Q: What does r2SCAN+rVV10 give for NiCoP2S6 (C2)?
A: The mean Bader charge (Ni) is 0.85 e, the mean Bader charge (Co) is 1.00 e, the mean Bader charge (P) is 1.19 e and the mean Bader charge (S) is -0.71 e.

Task: estimate the r2SCAN meta-GGA result for In6Cu4Y (No. 121).
Answer: mean Bader charge (Y) 1.55 e, mean Bader charge (Cu) -0.37 e and mean Bader charge (In) -0.01 e